Computed values

r2SCAN run on Ca₂O₂Br₃ in C2/m, No. 12 finished: conventional cell volume (Z = 2) = 357.0 Å³
optB88-vdW run on TlGaF₆ in R3̄, No. 148 finished: conventional cell volume (hexagonal axes) = 319.7 Å³, number of formula units Z = 3
SOGGA run on SrAgI5Br in P1 finished: conventional cell volume (8 atoms) = 318.2 Å³
WC run on Ca4BiS2Cl in I4/mmm finished: conventional cell volume = 413.0 Å³, number of atoms in the cell = 16
PBEsol run on SnCuNi₂ in F4̄3m, No. 216 finished: conventional cell volume (Z = 4) = 206.3 Å³, volume per atom = 12.89 Å³
PET-OMat-S (machine-learned potential) run on ZnMg₅SSe₅ in Pm, No. 6 finished: conventional cell volume = 308.8 Å³, number of atoms in the cell = 12
r2SCAN run on Al₆TaZr in P4/mmm, No. 123 finished: conventional cell volume (8 atoms) = 132.2 Å³
r²SCAN+D3(BJ) run on HfSn₂S₄Se₂ in C2/m, No. 12 finished: conventional cell volume (18 atoms) = 435.9 Å³
PBE run on VHf₂C₃ in C2/m, No. 12 finished: conventional cell volume = 136.0 Å³, number of atoms in the cell = 12
r2SCAN run on In₅Hg₄Te in C2/m, No. 12 finished: conventional cell volume (Z = 2) = 557.6 Å³
r2SCAN run on CuRh₃ in P4/nmm, No. 129 finished: conventional cell volume = 105.6 Å³, number of formula units Z = 2, volume per atom = 13.20 Å³
PBE+D3(BJ) run on Sb2SeTe2 in R3m finished: conventional cell volume (hexagonal axes, Z = 3) = 443.0 Å³